First-principles data

r2SCAN gives Sc12Co6Ge (Im-3) a principal EFG component Vzz at the Sc site of -2.33 ×10²¹ V/m², an EFG asymmetry parameter η at the Sc site of 0.22, a Sc NQCC (absolute value) of 12.4 MHz, a highest Sc NQR frequency of 2.65 MHz, a principal EFG component Vzz at the Co site of 6.13 ×10²¹ V/m² and an EFG asymmetry parameter η at the Co site of 0.63.
r2SCAN gives TaP₂O₇ (No. 205) a principal EFG component Vzz at the Ta site of 14.1 ×10²¹ V/m², an EFG asymmetry parameter η at the Ta site of 0.13, a Ta NQCC (absolute value) of 1083 MHz, a highest Ta NQR frequency of 232 MHz, a principal EFG component Vzz at the P site of 5.07 ×10²¹ V/m² and an EFG asymmetry parameter η at the P site of 0.42.
r2SCAN gives In₅Ga₂Sn₄ intermetallic (No. 12) a principal EFG component Vzz at the Ga site of -3.95 ×10²¹ V/m², an EFG asymmetry parameter η at the Ga site of 0.80, a Ga NQCC (absolute value) of 16.3 MHz and a highest Ga NQR frequency of 8.98 MHz.
r2SCAN gives the scandium hafnium germanide Sc₂HfGe₂ (No. 127) a principal EFG component Vzz at the Sc site of 0.94 ×10²¹ V/m², an EFG asymmetry parameter η at the Sc site of 0.16, a Sc NQCC (absolute value) of 5.03 MHz, a highest Sc NQR frequency of 1.07 MHz, a principal EFG component Vzz at the Hf site of 12.4 ×10²¹ V/m² and an EFG asymmetry parameter η at the Hf site of 0.00.
r2SCAN gives LaMg5Ni (Cmcm) a principal EFG component Vzz at the La site of -8.20 ×10²¹ V/m², an EFG asymmetry parameter η at the La site of 0.38, a La NQCC (absolute value) of 40.9 MHz, a highest La NQR frequency of 8.63 MHz, a principal EFG component Vzz at the Ni site of 6.65 ×10²¹ V/m² and an EFG asymmetry parameter η at the Ni site of 0.31.
r2SCAN gives TiNb₄Al intermetallic (No. 11) a principal EFG component Vzz at the Ti site of 0.75 ×10²¹ V/m², an EFG asymmetry parameter η at the Ti site of 0.23, a Ti NQCC (absolute value) of 4.46 MHz, a highest Ti NQR frequency of 0.951 MHz, a principal EFG component Vzz at the Al site of -0.53 ×10²¹ V/m² and an EFG asymmetry parameter η at the Al site of 0.48.
r²SCAN+rVV10 predicts that Ca2AuSi (R3m) has a principal EFG component Vzz at the Si site of 1.01 ×10²¹ V/m² and an EFG asymmetry parameter η at the Si site of 0.00.
r2SCAN predicts that the lanthanum rhodium palladium silicide La₂RhPd₃Si₄ (No. 115) has a principal EFG component Vzz at the La site of 3.23 ×10²¹ V/m², an EFG asymmetry parameter η at the La site of 0.52, a La NQCC (absolute value) of 16.1 MHz, a highest La NQR frequency of 3.35 MHz, a principal EFG component Vzz at the Rh site of -3.71 ×10²¹ V/m² and an EFG asymmetry parameter η at the Rh site of 0.00.
r2SCAN gives ZrNb2Al5 (I4/mmm) a principal EFG component Vzz at the Zr site of 0.28 ×10²¹ V/m², an EFG asymmetry parameter η at the Zr site of 0.00, a Zr NQCC (absolute value) of 1.17 MHz, a highest Zr NQR frequency of 0.351 MHz, a principal EFG component Vzz at the Nb site of 4.50 ×10²¹ V/m² and an EFG asymmetry parameter η at the Nb site of 0.00.
r2SCAN predicts that the silver platinum oxide Ag₂Pt₃O₈ (No. 12) has a principal EFG component Vzz at the Ag site of -3.05 ×10²¹ V/m² and an EFG asymmetry parameter η at the Ag site of 0.63.
r2SCAN gives the thallium beryllium scandium sulfide TlBeScS₃ (No. 63) a principal EFG component Vzz at the Sc site of 1.94 ×10²¹ V/m², an EFG asymmetry parameter η at the Sc site of 0.19, a Sc NQCC (absolute value) of 10.3 MHz and a highest Sc NQR frequency of 2.21 MHz.
r²SCAN+rVV10 gives Y(SeH)Se (No. 31) a principal EFG component Vzz at the Y site of 2.18 ×10²¹ V/m², an EFG asymmetry parameter η at the Y site of 0.27, a principal EFG component Vzz at the H site of 1.70 ×10²¹ V/m², an EFG asymmetry parameter η at the H site of 0.00, a H NQCC (absolute value) of 0.117 MHz and a highest H NQR frequency of 0.088 MHz.